Computed values

[DFT-r2SCAN] TaCsTeO₆ (P312): heat of formation = -2.06 eV per atom